Simulation summary

- Co2PBr in P-6m2: rev-vdW-DF2 unit cell volume 218.8 Å³, number of formula units Z 3, volume per atom 18.23 Å³
- FeAl2B2 in P4/mbm: PBEsol cell volume 94.50 Å³, number of formula units Z 2